{"compound": "alpha-MoSi2", "space_group": "I4/mmm", "system": "at 300 K", "method": "DFT (r2SCAN)", "remark": "metallic, and in good metals electrons carry most of the heat; the lattice part leaves out scattering by electrons, so may be too high", "Wiedemann–Franz electronic thermal conductivity at 300 K [W m-1 K-1]": 50, "a-axis lattice thermal conductivity [W m-1 K-1]": 36, "κ_lat (b axis) [W m-1 K-1]": 36, "lattice thermal conductivity κl in the c direction [W m-1 K-1]": 46, "experimental value": "thermal conductivity = 0.485 W/(cm K), or 48.5 W/(m K) (tetragonal, 300 K), thermal conductivity = 58.9 W/(m K) (C11b)"}
{"compound": "La3As2Se", "space_group": "Immm", "method": "r2SCAN+rVV10", "product of resistivity and electron mean free path along the least favourable axis [×10⁻¹⁶ Ω m²]": 29.5}